{"formula": "NaPb₂LaSnSe₅", "sg": "#8", "case": "gap: HSE06, wavelength: 365, period: 100, width: 30, height: 150", "xc": "r2SCAN with the gap of HSE06, with independent particles", "Re(ñ) of the film at 365 nm": 3.83, "Im(ñ) of the film at 365 nm": 2.27}